Calculations on trigonal CoAuCuSn3 (space group P-3m1) with PBEsol yield a mean atomic volume of 18.8 A^3/atom.

Calculations on LiGa(NH2)4 (space group P21) with r2SCAN+rVV10 yield a mean atomic volume of 8.5 A^3/atom.